Calculated properties

With DFT (r2SCAN), we obtain for smithsonite (ZnCO3) [R-3c] a unit cell volume (hexagonal axes, 30 atoms) of 280.2 Å³.

With AM05, we obtain for NbScO4 [P-4m2] a unit cell volume of 62.90 Å³ and a number of formula units Z of 1.

Calculations on ordered ZrTe0.5Se0.5 [P-6m2] with optB86b-vdW yield a unit cell volume (4 atoms) of 87.32 Å³.

With DFT (r2SCAN), we obtain for Hf3Si [I4/mmm] a unit cell volume of 156.6 Å³ and a number of formula units Z of 2.

Calculations on InScTl2Se4 [P2/m] with DFT-PBEsol yield a unit cell volume (8 atoms) of 206.2 Å³.

Calculations on BiAu4In2Sb [Pmm2] with BEEF-vdW yield a unit cell volume (Z = 1) of 204.1 Å³.

Calculations on LiF with DFT-PBEsol yield a unit cell volume (Z = 4) of 64.15 Å³ and a volume per atom of 8.018 Å³.

With DFT-PBE, we obtain for AuCoFe2 [P4/mmm] a unit cell volume (Z = 1) of 53.38 Å³.

Calculations on ZrK2F4Br2 [I4/mmm] with hybrid DFT (HSE06) yield a unit cell volume (Z = 2) of 455.2 Å³.

Calculations on VMnSi4 [C2/m] with DFT-PBEsol yield a unit cell volume of 141.9 Å³ and a number of formula units Z of 2.

With PET-MAD-S 1.6 (machine-learned potential), we obtain for GeSiC2 [P63mc] a unit cell volume of 89.13 Å³, a number of formula units Z of 2 and a volume per atom of 11.14 Å³.

With DFT (r2SCAN), we obtain for BaCu2Se2 [I4/mmm] a unit cell volume of 214.8 Å³ and a number of formula units Z of 2.

With vdW-DF2, we obtain for scheelite VLuO4 a unit cell volume (Z = 4) of 293.3 Å³ and a volume per atom of 12.22 Å³.

With hybrid DFT (HSE06), we obtain for CuCa4 [Pm-3m] a unit cell volume (5 atoms) of 191.7 Å³ and a volume per atom of 38.34 Å³.

Calculations on CaLaPdZn2 [C2] with DFT (r2SCAN) yield a unit cell volume (10 atoms) of 224.6 Å³.

With DFT (r2SCAN), we obtain for RuNiSi2 [P21] a unit cell volume of 96.00 Å³, a number of atoms in the cell of 8 and a volume per atom of 12.00 Å³.

With r2SCAN+rVV10, we obtain for AuSb3 [Cmmm] a unit cell volume (Z = 2) of 203.3 Å³ and a volume per atom of 25.41 Å³.

Calculations on TaTiN2 [P-3m1] with DFT-PBE yield a unit cell volume (Z = 1) of 41.74 Å³ and a volume per atom of 10.44 Å³.

With hybrid DFT (HSE06), we obtain for SnPd5 [R32] a unit cell volume (hexagonal axes) of 281.1 Å³ and a number of formula units Z of 3.

With DFT-PBEsol, we obtain for InP a unit cell volume of 203.4 Å³ and a number of atoms in the cell of 8.

Calculations on IrRhO4 [Cmmm] with MACE-MPA-0 (machine-learned potential) yield a unit cell volume of 132.4 Å³ and a number of formula units Z of 2.

Calculations on Hf2TlTe4 [C2/m] with r2SCAN+rVV10 yield a unit cell volume of 468.6 Å³ and a number of atoms in the cell of 14.

Calculations on ordered W0.75Mo0.25S2 [Pmm2] with PET-OMat-S+D3(BJ) (machine-learned potential) yield a unit cell volume (12 atoms) of 211.2 Å³.

Calculations on ZnAgPt2 [Pmmm] with DFT-PBEsol yield a unit cell volume of 59.64 Å³ and a number of atoms in the cell of 4.